First-principles data

According to r²SCAN+U, MgGa2VO6 (P1) has a spin splitting between the valence band edges of 1.39 eV and an absolute difference between majority- and minority-spin CBM energies of 0.76 eV. At the GGA-PBEsol level, Pd6Ge2Si (P-62m) shows a lowest q = 0 optical phonon frequency ν_opt (minus sign if imaginary) of 63.11 cm-1, a phonon-limited basal-plane resistivity at 300 K of 18.97 μΩ cm, a phonon-limited resistivity along the c axis at 300 K of 15.11 μΩ cm, an e-ph coupling constant of 0.291 and an electron mean free path (EMFP) at 300 K of 10.91 nm. According to r²SCAN+U, RbMnCrF6 (P312) has an electron occupation of the 2p subshell per fluorine atom of 5.7 and a F 2p-band center vs. VBM (occupied states) of -4.12 eV. At the r²SCAN+rVV10 level, CuZn(110) on a BeO(10−10) (wurtzite structure) substrate (remark: this method failed a lab check: a work of adhesion's change between two substrates) shows a work of separation (WoS) of 0.62 J m-2, a metal–substrate work of adhesion Wa (not exceeding 2σ_metal) of 0.62 J m-2 and a wetting angle of 128 degrees. At the r²SCAN level, Na4Y3AsS8 (R-3m) shows a mh* (ab plane) of 0.85 m₀ and an effective mass of holes in the c direction of 3.4 m₀. According to HSE06, ScVO4(010) surface (P2/c) (15.6 Å slab) has an E_vac − E_VBM of 8.57 eV. At the r²SCAN with HSE06 band edges level, a zirconium interstitial in Zr3O3N2 (Cm) (remark: further charges may be stable) shows a (+3/+4) transition level above the valence band of 2.32 eV, a (+3/+4) transition level below the conduction band of 1.56 eV, a (+2/+3) triple donor level above the valence band of 2.59 eV and a (+2/+3) triple donor level below the conduction band of 1.29 eV. According to GGA-PBEsol, Rb2NaIrF6 (Fm-3m) has a lowest q = 0 optical phonon frequency ν_opt (minus sign if imaginary) of 54.27 cm-1. At the r²SCAN level, Sc2Au3In5 (Cmc2_1) shows a N(EF) with SOC of 0.31 per eV per atom. As measured, Si (Fd-3m) has a highest zone-centre phonon of 520.2 cm⁻¹ (diamond, single crystal, 298 K, Raman scattering). According to rev-vdW-DF2, Si (remark: without LO-TO splitting) has a top zone-centre optical mode of 506 cm-1. According to r²SCAN, Li2CdUSe4 (P2/m) has an effective density of states in the valence band at 300 K of 1.4e+20 cm^-3, a separation of the two highest valence bands in the VBM spin channel of 0.43 eV and an absolute energy difference between the majority- and minority-spin VBMs of 0.87 eV. According to r²SCAN with HSE06 band edges, a substitutional europium impurity at the strontium site in SrTiN2 (P4/nmm) (Δμ at the growth limit of lowest defect ΔHf) has an E_form at the VBM (q = +2) of -0.96 eV, an E_form at the VBM (q = +1) of -1.18 eV and an E_form at the VBM (q = 0) of 0.02 eV. According to HSE06, BiPdS (P213) has a computed energy band gap of 0.00 eV. At the r²SCAN+rVV10 with HSE06 band edges level, La2O2Se(01-11) (P-3m1) grown on SrTiO3(100) (Pm-3m) shows a barrier height for holes going from La2O2Se to SrTiO3 of 1.38 eV and a barrier height for electrons going from SrTiO3 to La2O2Se of 1.30 eV. At the r²SCAN+rVV10 shifted to the HSE06 gap level, C8H7IO (Cc) shows a threshold energy for direct absorption of 1 per micrometer of 3.80 eV, a computed onset energy in excess of the band gap Eg of 0.02 eV, a threshold energy for direct absorption of 10 per micrometer of 3.82 eV, a coefficient of direct absorption for 589 nm light of 0.00 per μm and an ideal solar cell efficiency for a 0.5 μm thick absorber with direct absorption only of 0.3 %. When BaWO4 (I41/a) is measured, the formation enthalpy is -1703 kJ/mol, or -2.942 eV/atom (298 K). At the B3LYP level, scheelite-type BaWO4 (I41/a) shows an E_f of -2.91 eV atom⁻¹.